Calculated properties

DFT-r2SCAN run on TaCoRhCu (Pmmm) finished: electrons per atom (filled shells, Ta 5d) = 3.9, band centre from the Fermi level (filled shells, Ta 5d) = -3.79 eV, electrons per atom (filled shells, Co 3d) = 8.0, band centre from the Fermi level (filled shells, Co 3d) = -1.93 eV, electrons per atom (filled shells, Rh 4d) = 8.3, band centre from the Fermi level (filled shells, Rh 4d) = -3.66 eV